| Compound | Symmetry | Theory | Phonon entropy at 50 K [J/(mol K)] | Phonon entropy at 100 K [J/(mol K)] | Phonon entropy at 200 K [J/(mol K)] | Phonon entropy at 298 K [J/(mol K)] | Phonon entropy at 600 K [J/(mol K)] | Phonon entropy at 1000 K [J/(mol K)] |
|---|---|---|---|---|---|---|---|---|
| TiAs₂O₇ (titanium pyroarsenate) | P2₁/c | r2SCAN | 13 | 45 | 117 | 180 | 321 | 440 |
| AlNiS₂ | I2₁2₁2₁ | r2SCAN | 8.8 | 29.6 | 70.4 | 102.4 | 166.4 | 216.4 |
| AsGeInS | P3m1 | r2SCAN+rVV10 | 21.6 | 52.8 | 103.6 | 139.2 | 206.0 | 256.4 |
| Ba6Ru2ON6 | R-3 | r2SCAN | 74 | 194 | 378 | 504 | 748 | 934 |
| As₂Ca₃P | P-62m | r2SCAN+rVV10 | 14.4 | 57.6 | 135.0 | 189.0 | 289.8 | 365.4 |
| F₆MgV | P-1 | r2SCAN+U | 11.2 | 43.2 | 114.4 | 172.8 | 296.0 | 394.4 |
| GaMnSe₃ | Cmc2₁ | r2SCAN+rVV10 | 24.5 | 68.0 | 136.5 | 182.5 | 267.5 | 330.5 |
| O₇RuY₃ | C222₁ | r2SCAN | 13 | 53 | 143 | 220 | 387 | 522 |
| As₃Ru₂Sb | Pm | r2SCAN | 9.6 | 46.8 | 120.6 | 174.0 | 274.2 | 349.8 |
| CrLaO₄Sr | I4mm | r2SCAN+U | 9.8 | 39.9 | 103.6 | 155.4 | 264.6 | 350.0 |
| CuHfS₄Y | Imma | r2SCAN | 23.8 | 71.4 | 156.1 | 217.7 | 333.9 | 422.1 |
| CH₁₀AlFN₂O₆P₂ | Cmcm | r2SCAN+rVV10 | 14 | 53 | 147 | 239 | 462 | 676 |